{"formula": "RbCdSbBr5Cl", "sg": "P1", "xc": "PET-OMat-S (machine-learned potential)", "isotropic aggregate VS [km s⁻¹]": 1.117, "Debye temperature from elastic constants [K]": 109.9}
{"formula": "KPb2Cl5", "sg": "P21/c", "xc": "DFT-HSE06", "remark": "it relaxed far from the starting structure", "second-order elastic constant C33 [GPa]": 36.7, "second-order elastic constant C44 [GPa]": 10.9, "second-order elastic constant C66 [GPa]": 12.2}
{"formula": "Zr3CoNi2Ga3", "sg": "P-62m", "xc": "DFT-PBEsol", "lowest optical phonon frequency at Γ (imaginary shown as negative) [cm⁻¹]": 119.2}
{"formula": "melilite-type Sr2ZnGe2OS6", "xc": "DFT-r2SCAN", "ΔHf [eV atom⁻¹]": -1.5}
{"formula": "Sr3Th2UN6", "sg": "C2/m", "xc": "DFT-HSE06", "theoretical band gap [eV]": 0.0}
{"formula": "SrGaO2Cl", "sg": "C2/m", "xc": "DFT-r2SCAN", "me* (2° from c*) [m0]": 0.52, "electron effective mass perpendicular to that direction [m0]": 0.39}
{"formula": "NiGa5", "sg": "I4/mcm", "xc": "DFT-r2SCAN", "ρλ along the worst axis [×10⁻¹⁶ Ω m²]": 28.1}
{"formula": "I4/mcm Co2B(110) on Pm-3n W(111)", "xc": "r²SCAN+rVV10", "work of separation W_sep [J/m2]": 6.54, "minimum interfacial distance [Å]": 2.36, "ΔΦ (Co2B relative to W) [eV]": 0.46}